Calculations on Ag2BaS2 (space group I4/mmm, tetragonal) with HSE yield a computed minimum direct band gap of 2.02 eV and a computed fundamental gap including spin–orbit effects of 1.91 eV.

Calculations on Pt2RuCoLa8 (space group P2/m, monoclinic) with r²SCAN yield an average volume of lanthanum atoms by Bader partitioning of 30.7 Å³, an average volume of cobalt atoms by Bader partitioning of 29.9 Å³, an average volume of ruthenium atoms by Bader partitioning of 36.7 Å³ and an average volume of platinum atoms by Bader partitioning of 39.6 Å³.

With r2SCAN+rVV10, we obtain for C13H14ClN5 (space group P-1) a band gap pressure coefficient of -135 meV/GPa, a computed hydrostatic deformation potential of the gap (dE_g/dlnV) of 1.58 eV, a computed direct band gap deformation potential ∂E_g,dir/∂ln V of 1.58 eV and a bulk modulus of 11.7 GPa.

Calculations on TaBaCsS4 (space group P21/m, monoclinic) with r2SCAN+rVV10 yield a single-crystal elastic constant C44 of 7.4 GPa, a single-crystal elastic constant C55 of 10.1 GPa, a single-crystal elastic constant C66 of 4.2 GPa, a single-crystal elastic constant C15 of -11.3 GPa, a single-crystal elastic constant C25 of -1.2 GPa and a single-crystal elastic constant C35 of 0.2 GPa.

With r²SCAN, we obtain for Zn2Ni2Mn (space group C2/m, monoclinic) a single-crystal elastic constant C11 of 227 GPa, a single-crystal elastic constant C12 of 135 GPa, a single-crystal elastic constant C13 of 81.9 GPa, a single-crystal elastic constant C22 of 193 GPa, a single-crystal elastic constant C23 of 108 GPa and a single-crystal elastic constant C33 of 251 GPa.

With r²SCAN, we obtain for SmSnF7 (space group P21/c) a samarium phonon band centre of 152 cm⁻¹, a tin phonon band centre of 230 cm⁻¹ and a fluorine phonon band centre of 293 cm⁻¹.

With r²SCAN, we obtain for Y3Cu2In4 (space group C2/m) a color coordinate L* of 74, an a* coordinate in CIELAB color space of 2, a CIE 1976 b* coordinate of 2 and a chroma in the CIE L*a*b* colour space of 3.

With r²SCAN, we obtain for Sn2RhTi6 (space group P-62m, hexagonal) a D(E_F) with spin-orbit interaction of 0.84 per eV per atom.